Simulation summary

Q: What does r²SCAN give for Ba3Pd4In7 (space group C2/m)?
A: The unit-cell volume is 709.5 Å³ and the number of atoms in the cell is 28.

Q: What does PET-OMat-S (machine-learned potential) give for MoW2 (space group Cmme)?
A: The volume of the unit cell (12 atoms) is 192.6 Å³.